With r²SCAN, we obtain for YTaFe2 (P4/mmm) a DOS(EF) of 0.88 per eV per atom.